## amorphous HfZrON (20.8 at.% Hf, 17.7 at.% Zr, 30.8 at.% O and 30.8 at.% N)
r²SCAN+rVV10 results
remark: a learned potential made the glass
isochoric specific heat capacity from harmonic phonons at 500 K: 0.357 kJ/(kg K)
isochoric specific heat capacity from harmonic phonons at 600 K: 0.369 kJ/(kg K)

## ZrNbGeC (#164)
r²SCAN results
E<sub>form</sub>: -0.7 eV atom⁻¹

## CdGa4P4S (R3m), element: P, site: P4
the Bethe-Salpeter equation for an X-ray absorption spectrum (on r²SCAN's bands) results
remark: at one of P's 4 sites
Bethe–Salpeter P 1s photoabsorption cross section at the lowest-energy peak: 0.32 Mb

## CuGaSn (F-43m)
r²SCAN results
cell volume per atom: 19 Å3/atom

## BaW<sub>6</sub>O<sub>18</sub> (#183)
r²SCAN+U results
total spin moment M<sub>spin</sub> with spin–orbit coupling (SOC): 0.58 μB per formula unit

## Li<sub>3</sub>AgPu<sub>2</sub>Se<sub>6</sub> (#12)
r²SCAN results
E<sub>hull</sub>: 26 meV atom⁻¹
cohesive energy per atom: 3.79 eV atom⁻¹
theoretical density: 6.61 g/cm³
formation energy E<sub>f</sub> calculated with spin–orbit coupling (SOC): -1.365 eV atom⁻¹

## FeSi-type RuGe(100) surface
the study of adsorption in HSE06+D4 (starting from r²SCAN+rVV10's structures) results
O* adsorption energy ΔE<sub>ads</sub> (hybrid DFT, HSE06+D4): 0.69 eV
S* adsorption energy ΔE<sub>ads</sub> (hybrid DFT, HSE06+D4): -1.40 eV
E<sub>ads</sub>(O) − E<sub>ads</sub>(S) (HSE06+D4): 2.09 eV

## ordered Ba<sub>0.75</sub>Ca<sub>0.25</sub>Pt<sub>2</sub> (#160)
r²SCAN results
Ba 5d partial density of states at the Fermi level per eV per Ba atom: 0.32
Ca 3d partial density of states at the Fermi level per eV per Ca atom: 0.15
Pt 5d partial density of states at the Fermi level per eV per Pt atom: 0.47

## Y12Ni5In (Immm)
r²SCAN results
E<sub>form</sub>: -0.3 eV atom⁻¹

## ScTiRuRh (#99)
r²SCAN results
g(E<sub>F</sub>): 0.25 per eV per atom

## Ba<sub>2</sub>MnScSe<sub>5</sub> (#36)
r²SCAN+rVV10 results
11 component of the elastic stiffness tensor in Voigt notation: 83.0 GPa
12 component of the elastic stiffness tensor in Voigt notation: 28.7 GPa
13 component of the elastic stiffness tensor in Voigt notation: 35.2 GPa
22 component of the elastic stiffness tensor in Voigt notation: 51.7 GPa
23 component of the elastic stiffness tensor in Voigt notation: 32.4 GPa
33 component of the elastic stiffness tensor in Voigt notation: 60.7 GPa

## Mn<sub>2</sub>FeGe<sub>3</sub> (#65)
PET-OMat-S (machine-learned potential) results
lowest optical phonon frequency at Γ (imaginary shown as negative): 138.2 cm-1

## MnF3 (P21/c)
r²SCAN+U results
m<sub>e</sub>*[010]: 1.4 m₀
electron mass 3° off the [10−1] direction: 4.2 m₀
effective electron mass at 23° to the a* axis: 4.6 m₀

## Ta<sub>5</sub>Mn<sub>6</sub>Al (#71)
r²SCAN results
modulus of the Ta atomic spin moment with SO coupling: 0.15 Bohr magnetons
total spin moment M<sub>spin</sub> with spin–orbit coupling (SOC): 1.73 μB per formula unit

## LiBS<sub>2</sub> (#122)
r²SCAN results
calculated band gap: 2.8 eV

## Li2In2Te3S (C2)
r²SCAN+rVV10 results
5s-projected electron count per In site in the occupied bands: 1.1
centre of gravity of the occupied In 5s states with respect to the top of the valence band: -5.78 eV
5p-projected electron count per In site in the occupied bands: 1.7
5s-projected electron count per Te site in the occupied bands: 1.7
centre of gravity of the occupied Te 5s states with respect to the top of the valence band: -10.35 eV
5p-projected electron count per Te site in the occupied bands: 4.6